Simulation summary

- TiSn2(111) surface (Fddd): r2SCAN meta-GGA workfunction 4.07 eV
- Sc5SiTe4(110) surface (I4/m), Te-terminated, with Sc and Te beneath: r2SCAN meta-GGA workfunction 3.34 eV
- YNiSn(11-21) surface (P-62m), NiSn-terminated, with Y beneath: r2SCAN meta-GGA workfunction 4.19 eV
- Sc2Cr4Si5(101) surface (Ibam), Si-terminated, with Sc beneath: r2SCAN meta-GGA workfunction 4.01 eV
- Y3AgAl3Ge2(10-10) surface (P-62m), 18.1 Å film: r2SCAN meta-GGA workfunction 2.84 eV
- Zr6C2O (Pnnm), (013) surface: r2SCAN meta-GGA workfunction 3.19 eV
- TbSnGe(041) surface (Cmcm): r2SCAN meta-GGA workfunction 4.32 eV
- Ta8Ag(100) surface (I4/mmm), 9.6 Å film: HSE06 hybrid DFT workfunction 3.88 eV
- Ti2O3(011) surface (Immm): r2SCAN meta-GGA workfunction 3.40 eV; vs experiment: Ti2O3 (R-3c): work function = 3.9 eV (single crystal, (10-12) face, UHV cleaved)
- Zr3Co2PdAl3(10-10) surface (P-62m), 18.0 Å film: DFT (PBEsol) workfunction 3.83 eV
- Sr2Cu3O5 (Cmmm), (100) surface, 3.9 Å film: r2SCAN+D3(BJ) workfunction 4.26 eV
- Li4RuH5 (I4/m), (001) surface: r2SCAN meta-GGA workfunction 2.85 eV
- SrCu9Sn4(101) surface (I4/mcm), terminated by a half layer of Sr, with Cu beneath: r2SCAN meta-GGA workfunction 3.93 eV
- GdV2Al20(111) surface (Fd-3m), terminated by a half layer of Gd, with 3 Al beneath: r2SCAN meta-GGA workfunction 4.15 eV
- Fe15Rh8B6(111) surface (Fm-3m): r2SCAN meta-GGA workfunction 4.63 eV
- WAlGe(2-1-11) surface (P3212): r2SCAN meta-GGA workfunction 4.49 eV